Simulation summary

B2 HfRu (Pm-3m) | BEEF-vdW | net magnetic moment 0.00 μB per formula unit
CaAl3 (P63/mmc) | r2SCAN meta-GGA | net moment per formula unit 0.00 μB